At the r²SCAN level, Y4Pd2Zn in R-3m shows a formation energy of -0.6 eV/atom.